| compound | symmetry | case | method | computed band gap [eV] | experimental value |
|---|---|---|---|---|---|
| CdTe | #61 | - | HSEsol | 1.6 | CdTe (zincblende, F-43m): band gap 1.4 eV |
| MgIr₂B₂ | #70 | - | r2SCAN | 0.0 | - |
| Cs₂PdH₄ | #136 | ε_[001] = +2.4%, uniaxial | B3PW91 | 4.6 | - |
| Y₃Rh₂Sn | - | (101)-oriented film, about 10 Å thick, orientation given in the ordered crystal's axes, with platinum in place of the outermost rhodium | PBEsol | 0.0 | - |